DFT results

## LaPtGa2 (Cmmm)
r²SCAN results
longest distance from Pt to its first shell of neighbours: 2.881 Å